First-principles data

Within r²SCAN, Na₃Mn₂P₃ (space group P1̄, no. 2) is found to have a unit cell volume (64 atoms) of 1251 Å³.
Within r²SCAN, Ni2GeS4 (space group Fd-3m) is found to have a unit cell volume of 933.2 Å³, a number of atoms in the cell of 56 and a volume per atom of 16.66 Å³.
Within r²SCAN, Rb₂Be₂Si₂O₇ (space group Pnn2, no. 34) is found to have a unit cell volume of 381.2 Å³, a number of atoms in the cell of 26 and a volume per atom of 14.66 Å³.
Within r2SCAN+rVV10, Cs₂SeI₆ (space group Fm3̄m, no. 225) is found to have a unit cell volume of 1502 Å³ and a number of atoms in the cell of 36.
Within SevenNet-l3i5 (machine-learned potential), Li₂AlGa₂As (space group P3m1, no. 156) is found to have a unit cell volume of 109.4 Å³ and a number of formula units Z of 1.
Within GGA-PBEsol, Ca₂ZrSnP₄ (space group P2/m, no. 10) is found to have a unit cell volume of 171.3 Å³ and a number of atoms in the cell of 8.
Within r2SCAN+rVV10, TlPb2LaSe4 (space group P2/m) is found to have a unit cell volume of 238.6 Å³ and a number of atoms in the cell of 8.
Within r²SCAN, Sr2AlS3 (space group P2/c) is found to have a unit cell volume (Z = 4) of 631.7 Å³.
Within WC, SnO₂ (space group Fd3̄m, no. 227) is found to have a unit cell volume (Z = 8) of 699.5 Å³.
Within PBE+D3(BJ), InB3N3P (space group P3m1) is found to have a unit cell volume of 101.1 Å³ and a number of formula units Z of 1.
Sr₆CTeCl₆ (space group P4/mmm, no. 123) was studied in optB86b-vdW, where its unit cell volume (Z = 1) equals 432.9 Å³ and its volume per atom equals 30.92 Å³.
Within GGA-PBEsol, Ba₂HfRuO₆ (space group P4/mmm, no. 123) (remark: not the ground state; doubtful) is found to have a unit cell volume of 135.5 Å³ and a number of atoms in the cell of 10.
CrFe₃Te₄ (space group P4̄3m, no. 215) was studied in OFR2 (remark: doubtful), where its unit cell volume equals 197.8 Å³, its number of atoms in the cell equals 8 and its volume per atom equals 24.73 Å³.
Within GGA-PBEsol, Cs2PdH4 (space group P42/mnm) is found to have a unit cell volume of 325.1 Å³ and a number of formula units Z of 2.
Within r²SCAN, Pt₄GeS₅ (space group R3̄m, no. 166) is found to have a unit cell volume (hexagonal axes, 30 atoms) of 486.0 Å³.
Within Stillinger-Weber (force field), CdHg₂Zn₂Se₅ (space group I4̄m2, no. 119) is found to have a unit cell volume of 515.6 Å³, a number of formula units Z of 2 and a volume per atom of 25.78 Å³.